| Compound | Symmetry | Theory | Result |
|---|---|---|---|
| hexagonal ordered LaGa1.5Al1.5 | P-6m2 | r2SCAN meta-GGA | Fermi-level DOS projected onto La 5d orbitals (per eV per La atom) 0.46; Fermi-level DOS projected onto La 4f orbitals (per eV per La atom) 0.070; Fermi-level DOS projected onto Ga 4s orbitals (per eV per Ga atom) 0.018; Fermi-level DOS projected onto Ga 4p orbitals (per eV per Ga atom) 0.21; Fermi-level DOS projected onto Al 3p orbitals (per eV per Al atom) 0.21 |
| Zr10CoBi6 | P-31m | r2SCAN meta-GGA | Fermi-level DOS projected onto Zr 4d orbitals (per eV per Zr atom) 1.12; Fermi-level DOS projected onto Co 3d orbitals (per eV per Co atom) 0.59; Fermi-level DOS projected onto Bi 6s orbitals (per eV per Bi atom) 0.013; Fermi-level DOS projected onto Bi 6p orbitals (per eV per Bi atom) 0.085 |
| Sc4RhGa2Al | R-3m | r2SCAN meta-GGA | Fermi-level DOS projected onto Sc 3d orbitals (per eV per Sc atom) 0.42; Fermi-level DOS projected onto Rh 4d orbitals (per eV per Rh atom) 0.55; Fermi-level DOS projected onto Ga 4s orbitals (per eV per Ga atom) 0.040; Fermi-level DOS projected onto Ga 4p orbitals (per eV per Ga atom) 0.20; Fermi-level DOS projected onto Al 3p orbitals (per eV per Al atom) 0.21 |
| CuTe2Se2 | C2/c | r2SCAN+rVV10 | Fermi-level DOS projected onto Cu 3d orbitals (per eV per Cu atom) 0.24; Fermi-level DOS projected onto Te 5s orbitals (per eV per Te atom) 0.032; Fermi-level DOS projected onto Te 5p orbitals (per eV per Te atom) 0.36; Fermi-level DOS projected onto Se 4p orbitals (per eV per Se atom) 0.40 |
| monoclinic U3Tl2CsSe8 | Cm | r2SCAN+rVV10 | Fermi-level DOS projected onto Tl 6s orbitals (per eV per Tl atom) 0.002; Fermi-level DOS projected onto Tl 6p orbitals (per eV per Tl atom) 0.005; Fermi-level DOS projected onto U 6d orbitals (per eV per U atom) 0.032; Fermi-level DOS projected onto U 5f orbitals (per eV per U atom) 0.42; Fermi-level DOS projected onto Se 4p orbitals (per eV per Se atom) 0.015 |
| monoclinic BiPd8Mg2 | C2/m | r2SCAN meta-GGA | Fermi-level DOS projected onto Pd 4d orbitals (per eV per Pd atom) 0.27; Fermi-level DOS projected onto Bi 6s orbitals (per eV per Bi atom) 0.11; Fermi-level DOS projected onto Bi 6p orbitals (per eV per Bi atom) 0.43 |
| trigonal PtAs | P-3m1 | r2SCAN meta-GGA | Fermi-level DOS projected onto Pt 5d orbitals (per eV per Pt atom) 0.20; Fermi-level DOS projected onto As 4s orbitals (per eV per As atom) 0.037; Fermi-level DOS projected onto As 4p orbitals (per eV per As atom) 0.39 |
| monoclinic Pd2CoTe4 | C2/m | r2SCAN meta-GGA | Fermi-level DOS projected onto Co 3d orbitals (per eV per Co atom) 0.83; Fermi-level DOS projected onto Pd 4d orbitals (per eV per Pd atom) 0.41; Fermi-level DOS projected onto Te 5s orbitals (per eV per Te atom) 0.039; Fermi-level DOS projected onto Te 5p orbitals (per eV per Te atom) 0.52 |
| orthorhombic Zn10Cu2La | Fmmm | r2SCAN meta-GGA | Fermi-level DOS projected onto La 5d orbitals (per eV per La atom) 0.87; Fermi-level DOS projected onto La 4f orbitals (per eV per La atom) 0.080; Fermi-level DOS projected onto Cu 3d orbitals (per eV per Cu atom) 0.093; Fermi-level DOS projected onto Zn 3d orbitals (per eV per Zn atom) 0.007 |
| monoclinic Mo2Ta2C3 | C2/m | r2SCAN meta-GGA | Fermi-level DOS projected onto Ta 5d orbitals (per eV per Ta atom) 0.39; Fermi-level DOS projected onto Mo 4d orbitals (per eV per Mo atom) 0.74; Fermi-level DOS projected onto C 2p orbitals (per eV per C atom) 0.13 |
| rhombohedral Hf8CN4 | R-3m | r2SCAN meta-GGA | Fermi-level DOS projected onto Hf 5d orbitals (per eV per Hf atom) 0.62; Fermi-level DOS projected onto C 2p orbitals (per eV per C atom) 0.099; Fermi-level DOS projected onto N 2p orbitals (per eV per N atom) 0.12 |
| cubic ZnNi4La | F-43m | r2SCAN meta-GGA | Fermi-level DOS projected onto La 5d orbitals (per eV per La atom) 0.16; Fermi-level DOS projected onto La 4f orbitals (per eV per La atom) 0.067; Fermi-level DOS projected onto Ni 3d orbitals (per eV per Ni atom) 0.51; Fermi-level DOS projected onto Zn 3d orbitals (per eV per Zn atom) 0.002 |